DFT results

Crystal, Space group, System, Method, Result
rhombohedral cesium lead tribromide, "R-3c, No. 167", (0001) plane strained biaxially by +1.5%, LDA, strain energy E_s 1.739 meV atom⁻¹; mean in-plane stress σ_∥ (positive = tensile) 0.510 GPa
MoIr3, P63/mmc, -1.5% biaxial strain in the (0001) plane, MACE-MPA-0 (machine-learned potential), strain energy E_s 17.63 meV atom⁻¹; mean in-plane stress σ_∥ (positive = tensile) -13.52 GPa
hexagonal Ca3SeC3, "P-6m2, No. 187", (0001) plane strained biaxially by -1%, r2SCAN, strain energy E_s 2.231 meV atom⁻¹; mean in-plane stress σ_∥ (positive = tensile) -1.802 GPa
CsRbTe, P4/nmm, -3% biaxial strain in the (001) plane, PBEsol+D3(BJ)-ATM, strain energy E_s 5.806 meV atom⁻¹; mean in-plane stress σ_∥ (positive = tensile) -0.624 GPa
monoclinic In5GaAsPSb4, "Cm, No. 8", uniaxial strain ε = +1% along [100], BEEF-vdW, strain energy E_s 0.422 meV atom⁻¹; uniaxial stress (tension positive) 0.425 GPa
orthorhombic TaNb2Cr2Mo, "Cmmm, No. 65", "(010) in-plane biaxial strain of +2.4%, no out-of-plane cell relaxation", CHGNet 0.3.0 (machine-learned potential), strain energy E_s 24.39 meV atom⁻¹; mean in-plane stress σ_∥ (positive = tensile) 9.577 GPa
Sn3Ge3Se5Te, P4mm, +0.8% biaxial strain in the (001) plane, PET-OMat-S (machine-learned potential), strain energy E_s 1.302 meV atom⁻¹; mean in-plane stress σ_∥ (positive = tensile) 0.957 GPa
Ag2ZnSiS4, Pc, +0.5% uniaxial strain along [001], MACE-MPA-0 (machine-learned potential), strain energy E_s 0.077 meV atom⁻¹; uniaxial stress (tension positive) 0.236 GPa
tetragonal SrCu2SiS4, "I-42m, No. 121", (001) plane strained biaxially by +2.4%, r2SCAN+D3(BJ)-ATM, strain energy E_s 6.376 meV atom⁻¹; mean in-plane stress σ_∥ (positive = tensile) 2.271 GPa
cubic platinum(IV) oxide, "Pa-3, No. 205", (111) plane strained biaxially by -1.2%, mBEEF, strain energy E_s 5.879 meV atom⁻¹; mean in-plane stress σ_∥ (positive = tensile) -7.569 GPa
rhombohedral Hg5Se4Te, "R3m, No. 160", (0001) plane strained biaxially by +3%, PET-MAD-S 1.6 (machine-learned potential), strain energy E_s 12.75 meV atom⁻¹; mean in-plane stress σ_∥ (positive = tensile) 2.154 GPa
famatinite Cu3SbS4, -, uniaxial strain ε = +1% along [100], HSE06, strain energy E_s 0.313 meV atom⁻¹; uniaxial stress (tension positive) 0.509 GPa
wurtzite gallium(III) phosphide, "P6_3mc, No. 186", (10-10) plane strained biaxially by +1.5%, optB88-vdW, strain energy E_s 4.691 meV atom⁻¹; mean in-plane stress σ_∥ (positive = tensile) 2.483 GPa
tetragonal trilithium niobate, "I4/mmm, No. 139", (110) plane strained biaxially by -1.5%, TM, strain energy E_s 3.734 meV atom⁻¹; mean in-plane stress σ_∥ (positive = tensile) -4.001 GPa
orthorhombic Cu2HgSnSe2Te2, "Fmm2, No. 42", uniaxial strain ε = -0.5% along [010], SevenNet-0 (machine-learned potential), strain energy E_s 0.060 meV atom⁻¹; uniaxial stress (tension positive) -0.140 GPa
orthorhombic Ca2MgPAs, "Cmc2_1, No. 36", (010) plane strained biaxially by +0.8%, PET-OMat-S (machine-learned potential), strain energy E_s 0.897 meV atom⁻¹; mean in-plane stress σ_∥ (positive = tensile) 0.731 GPa
tetragonal Mg2YSi2, "P4/mmm, No. 123", (001) plane strained biaxially by +1.6%, PET-OMAD-S (machine-learned potential), strain energy E_s 4.831 meV atom⁻¹; mean in-plane stress σ_∥ (positive = tensile) 2.361 GPa
BiSbAlS4Br, Cm, -1.6% biaxial strain in the (001) plane, r2SCAN+D3(BJ)-ATM, strain energy E_s 3.564 meV atom⁻¹; mean in-plane stress σ_∥ (positive = tensile) -1.514 GPa
A15 V3Pt, -, uniaxial strain ε = -1% along [111], MACE-MPA-0 (machine-learned potential), strain energy E_s 0.944 meV atom⁻¹; uniaxial stress (tension positive) -2.173 GPa
wurtzite boron nitride, -, (11-20) plane strained biaxially by +1%, r2SCAN+D3(BJ), strain energy E_s 3.623 meV atom⁻¹; mean in-plane stress σ_∥ (positive = tensile) 10.30 GPa
cubic LiScPtSi, "F-43m, No. 216", "(001) in-plane biaxial strain of +2%, no out-of-plane cell relaxation", PBEsol, strain energy E_s 9.515 meV atom⁻¹; mean in-plane stress σ_∥ (positive = tensile) 5.367 GPa
hexagonal Fe2Mo, "P6_3/mmc, No. 194", (11-20) plane strained biaxially by -0.75%, EAM (force field), strain energy E_s 1.615 meV atom⁻¹; mean in-plane stress σ_∥ (positive = tensile) -2.641 GPa
Ru2CoPt4Cu, P4/mmm, -1% biaxial strain in the (001) plane, PET-OMat-S (machine-learned potential), strain energy E_s 3.025 meV atom⁻¹; mean in-plane stress σ_∥ (positive = tensile) -3.517 GPa
Sb2Se2Te, R-3m, +2% uniaxial strain along [0001], r2SCAN+D3(BJ), strain energy E_s 0.998 meV atom⁻¹; uniaxial stress (tension positive) 0.562 GPa